Computed values

orthorhombic Ca3PbH2 (space group Cmcm); r2SCAN meta-GGA; electron mass (along c) 0.15 m_e; electron mass (along b) 0.64 m_e; electron mass (along a) 0.72 m_e
tetragonal CsAl(NH2)4 (space group P4/n); r2SCAN+rVV10; electron mass (in the ab plane) 0.40 m_e; electron mass (along c) 0.43 m_e
monoclinic SrLaO2At (space group P21/m); r2SCAN+rVV10; electron mass (along c) 0.27 m_e; electron mass (along b) 0.28 m_e; electron mass (normal to the bc plane) 0.52 m_e
monoclinic Nd2MgSnO6 (space group P21/c); r2SCAN meta-GGA; electron mass (along b) 0.46 m_e; electron mass (at 6° from a) 0.51 m_e; electron mass (at 6° from the normal to the ab plane) 0.56 m_e
monoclinic ordered Ba0.75Ca0.25Te (space group P2/c); r2SCAN+rVV10; electron mass (at 2° from [101]) 0.38 m_e; electron mass (along b) 0.39 m_e; electron mass (at 2° from [10−1]) 0.41 m_e
trigonal BaNpNbO6 (space group P-31c); r2SCAN meta-GGA; electron mass (in the ab plane) 3.6 m_e
scheelite-type barium molybdate; r2SCAN meta-GGA; electron mass (in the ab plane) 2.3 m_e; electron mass (along c) 23 m_e
monoclinic YScO2(O2) (space group Cm); r2SCAN meta-GGA; electron mass (at 2° from a) 1.0 m_e; electron mass (along b) 3.0 m_e; electron mass (at 2° from the normal to the ab plane) 13 m_e